Q: What does HSE12s give for ZnSrBaGe (space group Amm2, #38)?
A: The unit cell volume (Z = 2) is 267.2 Å³.